DFT results

At the DFT-r2SCAN level, monoclinic Y3Ni2Sn4 (C2/m) shows an unscreened intraband plasma energy of 3.00 eV, a smallest principal value of unscreened ħω_p of 1.98 eV, a lowest plasmon frequency of 14.11 eV, a solar energy absorption of an opaque layer of 50 %, a T_lum (film thickness 10 nm) of 27 % and a width of the photon-energy range with hyperbolic dispersion of 0.00 eV.
According to DFT-r2SCAN, a neutral O vacancy defect in rhombohedral Sc2(SO4)3 (R-3c) (36f (0.03, 0.21, 0.2), under oxygen-rich growth conditions) has an unrelaxed formation energy E_f of 3.72 eV and a change in total magnetic moment of 0.0 Bohr magnetons.
According to DFT-r2SCAN, rhombohedral Ca3Hf3MoN8 (R-3m) has a nearest-neighbour bond length d(Mo–N) of 2.06 Å, a nearest-neighbour bond length d(Hf–N) of 2.20 Å and a nearest-neighbour bond length d(Ca–N) of 2.45 Å.
According to DFT-r2SCAN, monoclinic Pd12Cu5Au (C2/m) has a 4d orbital population per Pd atom (occupied states) of 9.4, a band center ε_4d − E_F of occupied Pd states of -2.45 eV, a 3d orbital population per Cu atom (occupied states) of 9.8, a band center ε_3d − E_F of occupied Cu states of -1.97 eV, a 5d orbital population per Au atom (occupied states) of 9.7 and a band center ε_5d − E_F of occupied Au states of -4.32 eV.
According to r²SCAN+rVV10, monoclinic Ag2IrBr4F2 (C2/m) has an atomic volume of 21.9 Å^3/atom.
At the DFT-PBEsol level, monoclinic Ti6MoWGe4 (C2/m) shows a compression modulus of 163 GPa.
According to DFT-r2SCAN, trigonal CaPt2ZnSi2 (P-3m1) has a R(450 nm) of 46 %, a R(550 nm) of 58 %, a R(633 nm) of 63 % and a R(650 nm) of 64 %.
At the MACE-MPA-0 (machine-learned potential) level, orthorhombic ZrCoZn (Cmcm) shows a formation energy from the elements of -0.37 eV atom⁻¹.
At the DD-RSH-CAM level, a Zn antisite on the As site in trigonal SrZn2As2 (P-3m1) (remark: further charges may be stable) shows a trap level E_t − E_v (0/-) of 0.79 eV, a trap depth E_c − E_t (0/-) of 0.54 eV, a trap level E_t − E_v (-/2-) of 1.11 eV and a trap depth E_c − E_t (-/2-) of 0.21 eV.
At the r²SCAN+rVV10 level, triclinic C32H24N2O14Rh2 (P-1) shows a formation energy from the elements of -0.21 eV atom⁻¹.
At the DFT-r2SCAN level, orthorhombic YZn (Pnma) shows a calculated band gap of 0.00 eV. Experiment gives YZn (Pm-3m) a band gap of 0 eV (a metal, no gap).
According to r²SCAN+rVV10, orthorhombic Te2SO7 (Pmn21) has a Te RMS displacement per axis at 298 K of 0.087 Å, a S RMS displacement per axis at 298 K of 0.095 Å and an O RMS displacement per axis at 298 K of 0.118 Å.
At the r²SCAN+rVV10 level, hexagonal Dy5Sb3 (P63/mcm) shows a shear modulus of elasticity of 43.0 GPa, a Young's modulus E of 108 GPa, a Poisson's ratio ν of 0.26, a density ρ of 9.11 g/cm³, a bulk modulus B of 75.0 GPa and a universal anisotropic index of 0.10.
According to DFT-r2SCAN, Sr2AgAu4Sn3 (P-4m2) has a nearest-neighbour bond length d(Au–Sn) of 2.66 Å, a nearest-neighbour bond length d(Ag–Au) of 2.76 Å and a nearest-neighbour bond length d(Sr–Sn) of 3.59 Å.
At the DFT-r2SCAN level, trigonal CoNiCu (P3m1) shows an imaginary dielectric function ε_2 (interband only) at 3 eV of 13 and an imaginary dielectric function ε_2 (interband only) at 5 eV of 4.4.
At the r²SCAN+rVV10 level, Ba2OBrF (P3m1) shows a 5p orbital population per Ba atom (occupied states) of 6.0, a centroid of the occupied Ba 5p PDOS (E_VBM = 0) of -10.99 eV, a 2p orbital population per O atom (occupied states) of 5.5, a centroid of the occupied O 2p PDOS (E_VBM = 0) of -0.35 eV, a 4p orbital population per Br atom (occupied states) of 5.8 and a centroid of the occupied Br 4p PDOS (E_VBM = 0) of -2.49 eV.